Formula  Space group  Functional  Remark  Result
FeNF₂  C2/m  r2SCAN+U+rVV10  -  phonon cutoff frequency 2407 cm^-1
euclase (BeAlSiO₅H)  -  r2SCAN  -  phonon cutoff frequency 3735 cm^-1; first moment of the normalized phonon density of states 680 cm^-1; Debye temperature from the mean lattice vibrational frequency 1305 K; largest gap in the vibrational density of states (VDOS) 2596 cm^-1; ZPE 126.5 meV atom⁻¹; constant-volume specific heat capacity at 298 K 0.859 J/g·K
Cu6MgO8  Fm-3m  r2SCAN  may be too low, without LO-TO splitting  phonon cutoff frequency 620 cm^-1
Ni₂Mo₃O₈ (nickel molybdenum oxide)  P6₃mc  r2SCAN+U  -  phonon cutoff frequency 837 cm^-1; first moment of the normalized phonon density of states 396 cm^-1; Debye temperature from the mean lattice vibrational frequency 760 K; largest gap in the vibrational density of states (VDOS) 73 cm^-1; ZPE 73.7 meV atom⁻¹; constant-volume specific heat capacity at 298 K 0.444 J/g·K